With r2SCAN+rVV10, we obtain for 6R-TaSe2 [R3m] a bulk modulus of 46 GPa. In the lab, TaSe2 (phase not stated) shows a bulk modulus of 44 GPa.
With r2SCAN+rVV10, we obtain for K2PdBr4 [P4/mmm, tetragonal] an average Bader volume per K atom of 21.1 Å3, an average Bader volume per Pd atom of 22.9 Å3 and an average Bader volume per Br atom of 37.3 Å3.
With r2SCAN+rVV10, we obtain for δ-CaTeO3 an elastic stiffness constant C44 of 20.9 GPa, an elastic stiffness constant C55 of 12.7 GPa and an elastic stiffness constant C66 of 17.2 GPa.
With r2SCAN+rVV10, we obtain for the LaGaO3(120)–Mo(110) interface (remark: the interface didn't stay intact; this method failed its lab check) a work of separation of 2.17 J m-2, an interfacial work of adhesion (bounded above by 2γ of the metal) of 2.17 J m-2 and a Young contact angle θ_Y of 111 °.
With r2SCAN meta-GGA, we obtain for Y3Fe [Pnma, orthorhombic] a Drude plasma frequency of 1.16 eV, an rms band velocity at the Fermi level of 1.25 ×10⁵ m/s, a ρ_0λ product of 49.9 ×10⁻¹⁶ Ω m², a plasma frequency along the direction where it is lowest of 1.08 eV, a largest principal plasma frequency of 1.26 eV and a ρ × λ (best axis) of 41.3 ×10⁻¹⁶ Ω m².
With r2SCAN meta-GGA, we obtain for the Mn 2p core level of Mn4Si7 [P-4c2] (reference: ferromagnetic MnP, in space group 62) a binding energy relative to the valence band maximum of 638.27 eV, a core-level shift of -0.43 eV, an initial-state contribution to the core-level shift of -0.66 eV and a final-state contribution to the CLS of 0.23 eV.
Calculations on SrGaTaO5 [C2/c, monoclinic] with HSE06 hybrid DFT yield an atomic volume of 13.7 Å3/atom.
With r2SCAN+rVV10, we obtain for Sr2HgBi2 [Cmc21, orthorhombic] a CIE L* of 74, a CIELAB a* (+ red, − green) of 0.00, a colour coordinate b* of 1 and a C*_ab of 1.